Calculated properties

(11-20)-oriented skutterudite Co2Ge3S3 surface, terminated by S over Ge, from the bulk band edges; DFT-HSE06; surface electron affinity 3.8 eV
cadmium(II) telluride [P42/mnm]; r2SCAN shifted to the HSE06 gap + SOC; calculated absorption onset relative to the band gap 0.10 eV; threshold energy for direct absorption of 10 per micrometer 2.86 eV; direct optical absorption coefficient α at λ = 589 nm 4.2 per μm; ideal PCE at 0.5 μm absorber thickness (direct transitions only) 29.4 %
scandium bismuth oxide (Sc2BiO) [P63/mmc]; r2SCAN+rVV10; magnetic moment 0.0 μB/atom
quadruple perovskite Bi2CdCl12Cs4; r2SCAN+rVV10; average atomic basin volume of cesium from Bader analysis 38.7 Å³; average atomic basin volume of bismuth from Bader analysis 19.9 Å³; average atomic basin volume of cadmium from Bader analysis 15.2 Å³; average atomic basin volume of chlorine from Bader analysis 32.9 Å³
Be2SSe2Zn [Cmc21]; DFT-PBEsol; lowest q = 0 optical phonon frequency ν_opt (minus sign if imaginary) 80.05 cm-1
thallium yttrium plutonium selenide (Tl3Y2PuSe6) [C2/m]; r2SCAN+rVV10; electron mass parallel to the b-axis 5.7 m_e; conduction-band effective mass at 12° from the a axis 21 m_e
Cr2Fe2GeMn2Si [P-4m2]; DFT-r2SCAN; volume-specific absorption cross-section σ_abs/V of a small sphere in H₂O (400–700 nm) 13 μm²/μm³; volume-specific absorption cross-section σ_abs/V of a small sphere in H₂O (700–1350 nm) 3.3 μm²/μm³
lanthanum molybdenum carbide (La2Mo2C3) [P21/c]; DFT-r2SCAN; shortest Mo–C bond length 1.96 Å; shortest La–C bond length 2.65 Å